Calculated properties

r²SCAN+rVV10 gives rhombohedral Bi2Te3 (space group R-3m, #166) a bismuth electric field gradient (V_zz) of 3.10 ×10²¹ V/m², an EFG asymmetry (Bi) of 0.00, a magnitude of the Bi quadrupole coupling constant of 31.7 MHz and a highest Bi NQR frequency of 5.28 MHz.